A15 AlMo$_3$ (Pm-3n), at the r²SCAN equilibrium geometry by RPA -> enthalpy of formation -0.24 eV atom⁻¹
Ba$_6$Al$_4$B$_{14}$O$_{33}$ (P-1) by PBE+D3 -> enthalpy of formation -2.78 eV atom⁻¹
Cs3NaSb2 (C2/c) by r²SCAN+rVV10 -> enthalpy of formation -0.57 eV atom⁻¹
FeCuMg$_2$O$_3$Se (P4/nmm) by r2SCAN meta-GGA (remark: doubtful: it includes the strain energy of another functional's geometry) -> enthalpy of formation -1.51 eV atom⁻¹
Nb$_6$NaGe$_6$Sb$_6$ (Amm2) by r²SCAN+rVV10 -> enthalpy of formation -0.38 eV atom⁻¹
intermetallic Cd$_4$CoCu$_3$ (P4/mmm) by HSE06 hybrid DFT (remark: doubtful: it includes the strain energy of another functional's geometry) -> enthalpy of formation 0.01 eV atom⁻¹
intermetallic La$_2$RhAgGa (P2$_1$/m) by r2SCAN meta-GGA -> enthalpy of formation -0.59 eV atom⁻¹
lutetium osmium germanide LuOs$_2$Ge$_2$ (I4/mmm) by MACE-MPA-0 (machine-learned potential) -> enthalpy of formation -0.35 eV atom⁻¹
radium rhenium oxide Ra$_3$Re$_2$O$_9$ (R-3m) by r2SCAN meta-GGA -> enthalpy of formation -2.42 eV atom⁻¹
Nb$_4$CN (P-3m1) by SevenNet-l3i5 (machine-learned potential) -> enthalpy of formation -0.62 eV atom⁻¹
barium germanide BaGe$_2$ (P-3m1) by DFT (PBEsol) -> enthalpy of formation -0.58 eV atom⁻¹
francium cadmium iodide FrCdI$_3$ (Pm-3m) by DFT (PBEsol) -> enthalpy of formation -1.09 eV atom⁻¹
CaF2-type CoSi$_2$ by r2SCAN meta-GGA -> enthalpy of formation -0.40 eV atom⁻¹; vs experimental value: formation enthalpy = -100 kJ/mol
Cd3HgTe4 (Pm-3m) by DFT-LDA -> enthalpy of formation -0.20 eV atom⁻¹
intermetallic SrMgTaPt$_2$ (I-4m2) by BEEF-vdW -> enthalpy of formation -0.54 eV atom⁻¹
Ba2RhPtGe (P4/nmm) by r2SCAN meta-GGA -> enthalpy of formation -0.79 eV atom⁻¹